- As1 O5 Ta1 (C2/c, monoclinic): PET-OMat-S (machine-learned potential) cell volume (Z = 4) 405.5 Å³, volume per atom 14.48 Å³
- B3 Co3 Fe1 Ni3 (P6₃mc, hexagonal): DFT (PBEsol) cell volume (20 atoms) 177.2 Å³, volume per atom 8.860 Å³
- Tl2CdF4 (I4/mmm): r2SCAN meta-GGA cell volume 265.3 Å³, number of formula units Z 2, volume per atom 18.95 Å³
- Fe2 Ru5 Si1 (Pbam, orthorhombic): HSE06 hybrid DFT (remark: not the ground state) cell volume (Z = 2) 208.2 Å³
- Si1 Ti1 (Cmmm, orthorhombic): DFT (PBEsol) (remark: doubtful: a label or description may not fit the structure that was computed) cell volume (4 atoms) 56.61 Å³
- Al2 Mg3 (Cmmm, orthorhombic): r2SCAN meta-GGA cell volume (Z = 2) 200.5 Å³, volume per atom 20.05 Å³
- Al1 N4 Ti6 (P6₃/mmc, hexagonal): r2SCAN meta-GGA cell volume (22 atoms) 253.4 Å³
- Ba1 Bi1 Cu1 S3 (P2₁/m, monoclinic): MACE-MPA-0 (machine-learned potential) cell volume 312.5 Å³, number of formula units Z 2
- alpha-MoSi₂ (I4/mmm, tetragonal): DFT (PBEsol) cell volume 79.61 Å³, number of formula units Z 2, volume per atom 13.27 Å³
- C1 I1 La2 (P6₃/mmc, hexagonal): DFT (PBEsol) cell volume (Z = 2) 207.8 Å³, volume per atom 25.97 Å³
- Br6 Li2 Ru1 (R3̄, rhombohedral): rev-vdW-DF2 cell volume (hexagonal axes, 27 atoms) 656.0 Å³
- Al6 Co5 Rh1 (P4/mmm, tetragonal): DFT (PBEsol) cell volume (Z = 1) 139.0 Å³, volume per atom 11.58 Å³